Computed values

trigonal Ba2OBrF [P3m1] was studied in r²SCAN+rVV10, where its volume equals 26.0 Å³ per atom.

Fe5NiRh2 [I4/mmm] was studied in DFT-r2SCAN, where its interband ε2 (0.5 eV) equals 54, its interband ε2 (0.75 eV) equals 36, its interband ε2 (1 eV) equals 41, its interband ε2 (1.25 eV) equals 36, its interband ε2 (1.5 eV) equals 27 and its interband ε2 (2 eV) equals 21.

Within r²SCAN+SOC, hexagonal La5Pb3P (lanthanum lead phosphide) [P63/mcm] (remark: The undoped crystal's own electrons and holes change the coefficient by 10 μV/K or more up to 10²⁰ per cm³ at 300 K, up to 10²¹ at 600 K and up to 10²¹ at 900 K, and the second set's often at heavier doping and lower temperature too. Those values, of which some even have their sign reversed, hang on the gap, and on giving electrons and holes the same relaxation time. r2SCAN can close a real gap. HSE06 gives these bands no gap) is found to have a undoped conductivity over relaxation time (a, 300 K) of 3.4 ×10¹⁸ per Ω m s, a undoped conductivity over relaxation time (a, 600 K) of 6.4 ×10¹⁸ per Ω m s, a undoped conductivity over relaxation time (a, 900 K) of 9.0 ×10¹⁸ per Ω m s, a undoped conductivity over relaxation time (c, 300 K) of 4.6 ×10¹⁸ per Ω m s, a undoped conductivity over relaxation time (c, 600 K) of 12 ×10¹⁸ per Ω m s and a undoped conductivity over relaxation time (c, 900 K) of 18 ×10¹⁸ per Ω m s.

Within DFT-r2SCAN, hexagonal NaAlSi (sodium aluminum silicide) [P-6m2] is found to have a density of states within about 0.2 eV of the Fermi level of 0.201 states/eV per atom and a mean Fermi velocity of 4.599 10⁵ m/s.

trigonal intermetallic RuPt2 [P-3m1] (face: (0 0 1)) was studied in DFT-r2SCAN, where its mean surface energy of the equilibrium shape equals 1.87 J/m², its flatness of the equilibrium shape equals 1.22, its elongation of the equilibrium shape equals 1, its sphericity of the equilibrium shape equals 0.89, its formation energy of a 5 nm particle equals 0.260 eV per atom and its share of the equilibrium shape on {0001} equals 29 %.

Within DFT-r2SCAN, hexagonal Th2CuSi3 (thorium copper silicide) [P-6m2] is found to have an absorption of a small sphere in water (400 to 700 nm) of 13 μm²/μm³ and an absorption of a small sphere in water (700 to 1350 nm) of 4.5 μm²/μm³.

Within PET-OMat-S (machine-learned potential), trigonal TiV3C2Ge2 [P3m1] is found to have a volume of 12.2 Å³ per atom.

orthorhombic CdPb3SSe3 [Imm2] (under uniaxial strain of +2% in the [100] direction) was studied in r²SCAN+rVV10, where its lattice constant a equals 4.185 Å, its lattice constant b equals 8.451 Å, its lattice constant c equals 12.28 Å, its density equals 7.673 g/cm³, its mean distance to the nearest neighbour equals 2.771 Å and its shortest distance from S to its first shell of neighbours equals 2.681 Å.

Within DFT-r2SCAN, Zr2W4Zn3C3 [C2/c] is found to have a resistivity times mean free path along worst axis of 32.5 ×10⁻¹⁶ Ω m².

rhombohedral MnB2GeO6 [R-3] (ferromagnetic (10-11) sheets with alternating magnetization) was studied in DFT-PBEsol, where its volume equals 9.1 Å³ per atom.

tetragonal Y5BS4 [I4/m] was studied in DFT-r2SCAN, where its field gradient Vzz (B) equals 0.49 ×10²¹ V/m², its field gradient's asymmetry (B) equals 0.00, its quadrupole coupling size (B) equals 0.481 MHz, its highest NQR line (B) equals 0.241 MHz, its field gradient Vzz (S) equals 1.38 ×10²¹ V/m² and its field gradient's asymmetry (S) equals 0.46.

Within r²SCAN+rVV10, triclinic C19H12Cl2N2O4 [P-1] is found to have an energy above hull of 380 meV/atom, a cohesive energy of 5.19 eV/atom and a density of 1.60 g/cm³.

Within r²SCAN with HSE06 band edges, substitutional K on the Ba site in cubic Ba2TmNbO6 (barium thulium niobium oxide) [Fm-3m] (remark: 4f levels left out) is found to have a transition level above valence band (0/-1) of 0.62 eV and a transition level below conduction band (0/-1) of 3.88 eV.

Au [Fm-3m] was studied in DFT-r2SCAN, where its superconducting temperature at other mu star (0.10) equals 0.00 K and its superconducting temperature at other mu star (0.16) equals 0.00 K.

Within r²SCAN+rVV10 and r²SCAN, ZnIn2Te4 [I-42m] is found to have a hole Frohlich coupling of 0.508, a hole polaron binding of 10 meV, a hole polaron mass of 0.48 m_e and a mean longitudinal polar phonon of 20 meV.

tetragonal AgMg4As3O12 [I-42d] was studied in DFT-r2SCAN, where its elastic constant (C11) equals 220 GPa, its elastic constant (C12) equals 84.0 GPa, its elastic constant (C13) equals 94.1 GPa, its elastic constant (C33) equals 159 GPa, its elastic constant (C44) equals 72.4 GPa and its elastic constant (C66) equals 62.6 GPa.

Substitutional Fe on the Mg site in tetragonal MgBeS2 (magnesium beryllium sulfide) [I-42d] was studied in r²SCAN with HSE06 band edges (remark: further charges may be stable), where its emission width at 300 K (electron capture at charge +1) equals 0.39 eV.

Within DFT-r2SCAN, rhombohedral Ba2MgB2O6 [R-3m] is found to have a mean electron mass of 1.00 electron masses.

Within DFT-r2SCAN, hexagonal intermetallic Sc3RhGa5 [P-62m] is found to have an energy of formation of -0.81 eV per atom.

Within SevenNet-0+D3(BJ) (machine-learned potential), In5AlP4As2 [P3m1] (+1% biaxial strain in the (11-20) plane) is found to have a volume of 25.7 Å³ per atom.

Within DFT-r2SCAN, monoclinic Pb2NbO8Se2Cl [P21] is found to have a quadrupole coupling size (Cl) of 5.26 MHz and a highest NQR line (Cl) of 3.01 MHz.

Within DFT-PBEsol, tetragonal intermetallic TaRu8 [I4/mmm] is found to have a calculated band gap of 0.00 eV.

cubic Lu2Ta2O7 (lutetium tantalum oxide) [Fd-3m] was studied in DFT-r2SCAN, where its bulk modulus equals 221 GPa.

trigonal intermetallic SrLaIr2Ga2 [P-3m1] was studied in DFT-r2SCAN, where its field gradient Vzz (Sr) equals -6.76 ×10²¹ V/m², its field gradient's asymmetry (Sr) equals 0.00, its quadrupole coupling size (Sr) equals 49.8 MHz, its highest NQR line (Sr) equals 8.30 MHz, its field gradient Vzz (La) equals -11.5 ×10²¹ V/m² and its field gradient's asymmetry (La) equals 0.00.

A neutral Si monovacancy (next to 4 Ge) in rhombohedral Si2GeSn [R3m] (vs. pure elements, 32 atoms/cell) was studied in DFT-r2SCAN, where its defect formation energy equals 2.39 eV.

cubic intermetallic Ga4SnBi [F-43m] was studied in DFT-r2SCAN, where its reflectance (450 nm) equals 90 %, its reflectance (550 nm) equals 90 %, its reflectance (633 nm) equals 90 % and its reflectance (650 nm) equals 90 %.

BaMnAgAs2 [I-4m2] was studied in DFT-HSE06, where its calculated band gap equals 0.00 eV.

monoclinic intermetallic LaIrPdSn2 [P21/m] was studied in DFT-r2SCAN, where its quadrupole coupling size (Pd) equals 109 MHz and its highest NQR line (Pd) equals 32.3 MHz.

Within AM05, Lu substituting for La in LaY2AlO6 [Pmn21] (1 in 4) (remark: doubtful: it includes the strain energy of another functional's geometry) is found to have a substitution energy of -0.46 eV.

Within DFT-HSE06, orthorhombic CrBON [Pmc21] is found to have a calculated band gap of 2.18 eV.

Within r²SCAN+rVV10, orthorhombic ScTe5 (scandium telluride) [Cmcm] (remark: metallic, and in good metals electrons carry most of the heat) is found to have a bulk over shear modulus of 1.98, a longitudinal sound speed of 2.65 km/s, a transverse sound speed of 1.46 km/s, a mean sound speed of 1.62 km/s, a Debye temperature of 150 K and a minimum lattice thermal conductivity of 0.30 W/(m K).

Within DFT-r2SCAN, huntite-type YGa3B4O12 is found to have an electrons per atom (filled shells, Y 4d) of 1.0, a band centre from the valence band top (filled shells, Y 4d) of -3.12 eV, an electrons per atom (filled shells, Ga 4s) of 0.5, a band centre from the valence band top (filled shells, Ga 4s) of -6.62 eV, an electrons per atom (filled shells, Ga 4p) of 0.8 and a band centre from the valence band top (filled shells, Ga 4p) of -4.47 eV.